In3Ni4Ti (I4/mmm, no. 139)
functional: GGA-PBEsol
unit cell volume: 230.0 Å³
number of atoms in the cell: 16
volume per atom: 14.37 Å³

B2 NiTi
functional: GGA-PBEsol
unit cell volume: 26.19 Å³
number of formula units Z: 1
volume per atom: 13.09 Å³

SnSiO4 (P63mc)
functional: HSE06 hybrid DFT
unit cell volume (12 atoms): 265.0 Å³

KNaO (R3m, no. 160)
functional: GGA-PBEsol
unit cell volume (hexagonal axes, Z = 3): 170.0 Å³

K3LaSb2 (Ibam)
functional: r2SCAN+rVV10
unit cell volume (24 atoms): 1055 Å³
volume per atom: 43.97 Å³

FeHfMn2SiTi (Cmc2_1, no. 36)
functional: r2SCAN meta-GGA
unit cell volume: 338.9 Å³
number of formula units Z: 4

Be3STe3Zn (R3m, no. 160)
functional: GGA-PBE
unit cell volume (hexagonal axes, 24 atoms): 528.6 Å³

Pb2S2SeSn2Te (Pmmm, no. 47)
functional: mBEEF
unit cell volume (8 atoms): 226.3 Å³

CaCu4LaMg4 (P-1, no. 2)
functional: HSE12s
unit cell volume (10 atoms): 222.9 Å³
volume per atom: 22.29 Å³

Pt3Sb2Sn (Cmcm, no. 63)
functional: GGA-PBEsol
unit cell volume (24 atoms): 488.6 Å³

Ba3S6Sc2 (R-3c, no. 167)
functional: r2SCAN meta-GGA
unit cell volume (hexagonal axes): 1706 Å³
number of formula units Z: 6

HfN3TiZr (C2, no. 5)
functional: PET-OMat-S (machine-learned potential)
unit cell volume (Z = 2): 134.7 Å³

BiSSbTe2 (R3m, no. 160)
functional: SevenNet-0+D3(BJ) (machine-learned potential)
unit cell volume (hexagonal axes, Z = 3): 445.3 Å³

AgRh2Ru3 (P3m1, no. 156)
functional: r2SCAN+rVV10
unit cell volume: 84.02 Å³
number of formula units Z: 1

MoNb3S8 (Cm, no. 8)
functional: PBE+D3(BJ)
unit cell volume (24 atoms): 433.4 Å³

Ni8CuB2 (C2/m)
functional: r2SCAN meta-GGA
unit cell volume: 216.5 Å³
number of atoms in the cell: 22